Calculated properties

Formula, Symmetry, Functional, Remark, Result
C10H15N3O8, #1, rVV10, -, unit cell volume (36 atoms) 307.2 Å³
CuMn3O7, P-1, r2SCAN+U, -, unit cell volume (22 atoms) 226.8 Å³; volume per atom 10.31 Å³
AlYH6, #166, r2SCAN+rVV10, -, "unit cell volume (hexagonal axes, 24 atoms) 200.9 Å³"
In3Co2Mn, #123, SevenNet-l3i5 (machine-learned potential), doubtful: it relaxed to a cell whose proportions differ from the given one's by over 8%, unit cell volume 97.05 Å³; number of atoms in the cell 6; volume per atom 16.18 Å³
V2TiLi2O6, #12, r2SCAN+U, -, unit cell volume (Z = 2) 219.1 Å³; volume per atom 9.960 Å³
Bi3Tl3Te5Se, #8, DFT-HSE06, -, unit cell volume 841.5 Å³; number of atoms in the cell 24
rock-salt gallium nitride, -, SevenNet-l3i5 (machine-learned potential), -, unit cell volume (Z = 4) 78.11 Å³
Cs2LiPuBr6, P-3m1, r2SCAN+rVV10, -, unit cell volume 343.9 Å³; number of atoms in the cell 10